According to rVV10, KPb2C2O6F [P63/mmc] has a conventional cell volume of 345.1 Å³ and a number of formula units Z of 2. According to r2SCAN, SnZnAsSb [Cc] has a conventional cell volume (16 atoms) of 452.7 Å³. At the r2SCAN level, AlFeTh [C2/m] shows a conventional cell volume (12 atoms) of 238.1 Å³ and a volume per atom of 19.84 Å³. At the Stillinger-Weber (force field) level, Hg₄STe₃ [R3m] shows a conventional cell volume (hexagonal axes) of 750.8 Å³ and a number of formula units Z of 3. At the PET-OMAD-S (machine-learned potential) level, NbTaSi2C4 [P3m1] shows a conventional cell volume of 97.69 Å³ and a number of formula units Z of 1. According to PBE+D3(BJ), cubic ZnTe has a conventional cell volume (8 atoms) of 225.8 Å³. At the r2SCAN+rVV10 level, ZnPdTeO6 [P42nm] shows a conventional cell volume (Z = 2) of 194.4 Å³. At the r2SCAN+D3(BJ) level, P₂S₃ [R3̄m] shows a conventional cell volume (hexagonal axes, Z = 3) of 268.5 Å³ and a volume per atom of 17.90 Å³. At the PBE level, Al₈Cu₂Mn₂Tb [C2/m] shows a conventional cell volume of 397.0 Å³ and a number of formula units Z of 2. According to PBEsol, Al₃B₅N₈ [Cm] has a conventional cell volume of 241.0 Å³ and a number of formula units Z of 2. At the PBEsol level, ZrY₅Sb₆ [C2/m] shows a conventional cell volume (24 atoms) of 664.0 Å³. According to EAM (force field), μ-Co₇Ta₆ has a conventional cell volume (hexagonal axes) of 545.1 Å³, a number of formula units Z of 3 and a volume per atom of 13.98 Å³. At the PBE level, WZrN₂ [P6̄m2] shows a conventional cell volume of 51.67 Å³, a number of formula units Z of 1 and a volume per atom of 12.92 Å³. According to PET-OMat-S (machine-learned potential), PdNiGe2 [Pmn21] has a conventional cell volume of 121.8 Å³, a number of formula units Z of 2 and a volume per atom of 15.22 Å³. According to r2SCAN, K2ZnF4 [Fd-3m] has a conventional cell volume (Z = 8) of 972.2 Å³. At the PET-OMAD-S+D3(BJ) (machine-learned potential) level, wurtzite InSb [P63mc] shows a conventional cell volume of 133.3 Å³ and a number of formula units Z of 2. According to PET-MAD-S 1.6 (machine-learned potential), CdZn₂Sn₃Se₃Te₃ [P31m] has a conventional cell volume of 359.7 Å³ and a number of atoms in the cell of 12. At the r2SCAN level, Nb4InB6S2 [P-6m2] shows a conventional cell volume of 163.5 Å³ and a number of atoms in the cell of 13. At the PET-MAD-S 1.6 (machine-learned potential) level, LiS [P6̄m2] shows a conventional cell volume of 67.83 Å³ and a number of atoms in the cell of 4. At the r2SCAN level, NbTiMo2Si8 [Pm] shows a conventional cell volume of 168.9 Å³ and a number of atoms in the cell of 12. According to MACE-MPA-0 (machine-learned potential), ordered Ga₀.₅Al₁.₅O₃ [R32] has a conventional cell volume (hexagonal axes) of 543.0 Å³ and a number of atoms in the cell of 60. At the PBE level, VPtRu₃Si₅ [P4mm] shows a conventional cell volume (10 atoms) of 130.7 Å³. According to r2SCAN, CuYSeS [P3m1] has a conventional cell volume (Z = 1) of 87.20 Å³. At the PET-MAD-S 1.6 (machine-learned potential) level, ordered PdIn₁.₅Ga₀.₅ [Pn3̄m] shows a conventional cell volume of 251.0 Å³ and a number of atoms in the cell of 12. At the MACE-MPA-0 (machine-learned potential) level, TiZrSr₂O₆ [Amm2] shows a conventional cell volume of 276.3 Å³ and a number of formula units Z of 2. At the r2SCAN level, Ti₃Li₃SbTe₄ [R3m] shows a conventional cell volume (hexagonal axes) of 774.8 Å³, a number of atoms in the cell of 33 and a volume per atom of 23.48 Å³. At the GFN1-xTB (tight binding) level, CoNiSi4 [P4/mmm] shows a conventional cell volume of 84.92 Å³ and a number of atoms in the cell of 6. At the r2SCAN level, Pt₃LaSe₄ [Pm3̄n] shows a conventional cell volume of 350.6 Å³ and a number of formula units Z of 2. According to EAM (force field), Pt2Au2Cu3 [P-1] has a conventional cell volume (7 atoms) of 97.66 Å³. At the r2SCAN level, Ni₂Ti [I4/mmm] shows a conventional cell volume (Z = 2) of 73.02 Å³ and a volume per atom of 12.17 Å³. At the SCAN level, HfIr2Zn [Fm-3m] shows a conventional cell volume of 240.6 Å³ and a number of formula units Z of 4. According to r2SCAN+rVV10, CaHI [P4/nmm] has a conventional cell volume (6 atoms) of 140.5 Å³.